First-principles data

At the r2SCAN meta-GGA level, a sheet of SnS (on the lattice of SnSe) (remark: doubtful: it relaxed to a cell whose proportions differ from the given one's by over 8%) shows a reciprocal of the direction-averaged inverse hole effective mass of 1.028 mₑ.
According to SCAN+rVV10, K₃InNb₂O₈ (P-3m1, no. 164) has a reciprocal of the direction-averaged inverse hole effective mass of 2.431 mₑ.
At the DFT (PBEsol) level, Ca2V2O7 (C2/m) (remark: doubtful) shows a reciprocal of the direction-averaged inverse hole effective mass of 3.858 mₑ.
At the BEEF-vdW level, ScCa₂TaO₆ (Fm-3m, no. 225) (at the lattice parameters of ScPb₂TaO₆) (remark: doubtful) shows a reciprocal of the direction-averaged inverse hole effective mass of 1.409 mₑ.
At the vdW-DF level, 2H-strontium nickelate (P = 3 GPa) shows a reciprocal of the direction-averaged inverse hole effective mass of 3.590 mₑ.
At the r2SCAN meta-GGA level, MgAg₂SiS₄ (I-42m, no. 121) shows a reciprocal of the direction-averaged inverse hole effective mass of 1.154 mₑ.
According to rev-vdW-DF2, CaZnAsI (R-3m, no. 166) (sheared by +1.8% between the [1-100] and [0001] axes) has a reciprocal of the direction-averaged inverse hole effective mass of 0.282 mₑ, a strain energy per atom of 0.218 meV/atom and a shear stress of 0.140 GPa.
According to DFT (PBEsol), InGa₃Al₂AsSb₅ (P1, no. 1) (remark: doubtful: the gap is so narrow that the bands may be inverted) has a reciprocal of the direction-averaged inverse hole effective mass of 0.054 mₑ.
At the rMGGAC level, C₅FeS₅ (C2/c, no. 15) (P = 6 GPa) shows a reciprocal of the direction-averaged inverse hole effective mass of 1.270 mₑ.
According to vdW-DF2, SrCaO2 (R-3m) has a reciprocal of the direction-averaged inverse hole effective mass of 0.889 mₑ.
According to DFT-LDA, Bi₂VSbO₈ (I-4, no. 82) (superlattice with a 1 + 1 repeat) has a reciprocal of the direction-averaged inverse hole effective mass of 1.226 mₑ.
At the AM05 level, NaAuO2 (Cmcm) (+2% uniaxial strain along [010]) (remark: doubtful) shows a reciprocal of the direction-averaged inverse hole effective mass of 2.124 mₑ.